Simulation summary

r2SCAN predicts that AlCoHfRu (F-43m) has an energy above the hull (EAH) of 25 meV atom⁻¹, an E_coh of 5.92 eV/atom, a DOS at EF of 0.02 per eV per atom, a Sommerfeld parameter γ from the bare DOS at EF of 0.20 mJ/(mol K²), a crystallographic density Dx of 10.63 g/cc and a formation energy with SOC of -0.682 eV/atom. PBEsol+DMFT predicts that AgCo2Ga2 (P-3m1) has a Sommerfeld parameter γ of 18.730 mJ/(mol K²). PBEsol predicts that Be2MgN2 (P-3m1) has a lowest zone-center optical phonon frequency (negative if imaginary) of 325.5 cm-1, an average linear thermal expansion coefficient at 300 K of 7.699 10⁻⁶/K, a linear thermal expansivity normal to the c-axis at 300 K of 7.336 10⁻⁶/K, a linear expansion coefficient α∥c at 300 K of 8.424 10⁻⁶/K, a Grüneisen coefficient at a temperature of 300 K of 1.407 and an isobaric heat capacity Cp at T = 300 K of 72.80 J/(mol K). a learned potential, harmonic, on a structure that the potential relaxed and DFT didn't gives AlLiS4Sn (Imma) an upper-to-lower edge frequency ratio of the lowest phonon band gap (machine-learning potential, 1 if no gap) of 1, a zero-point energy from a machine-learned potential of 49.0 meV atom⁻¹ and a S_vib (298 K, MLIP) of 165.2 J/(mol K). r2SCAN gives Al2Pd7Si2 (Imm2) an energy above the hull (EAH) of 65 meV atom⁻¹, an E_coh of 4.81 eV/atom, a DOS at EF of 0.22 per eV per atom, a Sommerfeld parameter γ from the bare DOS at EF of 5.6 mJ/(mol K²) and a crystallographic density Dx of 8.86 g/cc. PET-OMAD-S (machine-learned potential) predicts that Cu3TaS2Te2 (Cmm2) has a lowest zone-center optical phonon frequency (negative if imaginary) of 66.31 cm-1, an average linear thermal expansion coefficient at 300 K of 10.92 10⁻⁶/K, a Grüneisen coefficient at a temperature of 300 K of 0.730, an isobaric heat capacity Cp at T = 300 K of 187.68 J/(mol K) and an entropy at 298.15 K of 283.84 J/(mol K). r2SCAN gives HfPdAu6 (C2/m) an energy above the hull (EAH) of 44 meV atom⁻¹, an E_coh of 4.16 eV/atom, a DOS at EF of 0.41 per eV per atom, a Sommerfeld parameter γ from the bare DOS at EF of 7.76 mJ/(mol K²), a crystallographic density Dx of 17.47 g/cc and a formation energy with SOC of -0.304 eV/atom. PBEsol+DMFT predicts that Co4Ni3Ga (I4/mmm) (-0.5% biaxial strain in the (001) plane) has a Sommerfeld parameter γ of 115.28 mJ/(mol K²). PBEsol+DMFT gives CoPdZn2 (P4/mmm) a Sommerfeld parameter γ of 7.024 mJ/(mol K²). r2SCAN+rVV10 predicts that AuSbSe3Sr (P2_1/m) has an energy above the hull (EAH) of 64 meV atom⁻¹, an E_coh of 3.65 eV/atom, a DOS at EF of 0.07 per eV per atom, a Sommerfeld parameter γ from the bare DOS at EF of 1.02 mJ/(mol K²), a crystallographic density Dx of 7.01 g/cc and a formation energy with SOC of -0.870 eV/atom. r2SCAN+rVV10 predicts that IrPt2Te6 (C2/m) has an energy above the hull (EAH) of 57 meV atom⁻¹, an E_coh of 4.24 eV/atom, a DOS at EF of 0.33 per eV per atom, a Sommerfeld parameter γ from the bare DOS at EF of 6.93 mJ/(mol K²), a crystallographic density Dx of 9.27 g/cc and a formation energy with SOC of -0.353 eV/atom. r2SCAN predicts that BaGa2O4 (P63) has a vibrational entropy at 50 K of 18.2 J/(mol K), a vibrational entropy at 100 K of 53.2 J/(mol K), a vibrational entropy at 200 K of 116.9 J/(mol K), a vibrational entropy at 298 K of 166.6 J/(mol K), a vibrational entropy at 600 K of 272.3 J/(mol K) and a vibrational entropy at 1000 K of 357.7 J/(mol K). r2SCAN gives InGa6 (P4/nbm) an energy above the hull (EAH) of 75 meV atom⁻¹, an E_coh of 2.70 eV/atom, a DOS at EF of 0.43 per eV per atom, a Sommerfeld parameter γ from the bare DOS at EF of 7.14 mJ/(mol K²) and a crystallographic density Dx of 6.46 g/cc. PBEsol+DMFT gives CoZn (Pm-3m) a Sommerfeld parameter γ of 10.674 mJ/(mol K²). r2SCAN gives Os3Th7 (P6_3mc) an energy above the hull (EAH) of 0.0 meV atom⁻¹, an E_coh of 6.94 eV/atom, a DOS at EF of 0.93 per eV per atom, a Sommerfeld parameter γ from the bare DOS at EF of 21.8 mJ/(mol K²), a crystallographic density Dx of 13.22 g/cc and a formation energy with SOC of -0.352 eV/atom. r2SCAN gives YTa2Ga4 (I4/mmm) an energy above the hull (EAH) of 50 meV atom⁻¹, an E_coh of 4.95 eV/atom, a DOS at EF of 0.35 per eV per atom, a Sommerfeld parameter γ from the bare DOS at EF of 5.81 mJ/(mol K²), a crystallographic density Dx of 9.74 g/cc and a formation energy with SOC of -0.468 eV/atom.